## BaSrMgAsP (Cmc21)
r2SCAN + spin-orbit coupling results
undoped Seebeck coefficient (600 K): -398 μV/K
undoped Seebeck coefficient (900 K): -301 μV/K

## Ca1 Se2 Sr1 (P4/nmm), La-for-Ca substitution, in the growth that favours it most
r2SCAN+rVV10 with HSE06 band edges results
remark: further charges may be stable
formation energy with Fermi level in mid gap: -0.84 eV

## Ge1 Mg2 P4 Sn1 (I-4), Mg vacancy, site 2a at 0 0 0
DD-RSH-CAM results
transition level above valence band (-1/-2): 1.07 eV
transition level below conduction band (-1/-2): 1.34 eV

## Mg2 Pd3 Zn1 (Cmmm)
r2SCAN results
states at the Fermi level per eV per atom of its element (Pd 4d): 0.10
states at the Fermi level per eV per atom of its element (Zn 3d): 0.006

## Sr2InNbO6 (P21/c)
r2SCAN results
static dielectric constant: 24.7
experiment: Sr2InNbO6 (phase not stated): static permittivity 26 (ceramic, microwave frequency)

## Al5 Co2 Zr1 (I4/mmm)
r2SCAN results
shear modulus: 99.5 GPa
Young's modulus: 239 GPa
Poisson ratio: 0.20
density: 4.99 g/cm³
hydrostatic bulk modulus: 132 GPa
universal anisotropy index: 0.19

## Ca4AuGe3 (Pmm2)
r2SCAN results
reflectance (450 nm): 43 %
reflectance (550 nm): 44 %
reflectance (633 nm): 43 %
reflectance (650 nm): 42 %

## SrCa8Bi6 (R-3)
r2SCAN + spin-orbit coupling results
valence spin splitting: 0.00 meV
valence spin splitting coefficient α: 0.00 eV Å
conduction spin splitting: 0.00 meV
conduction spin splitting coefficient α: 0.00 eV Å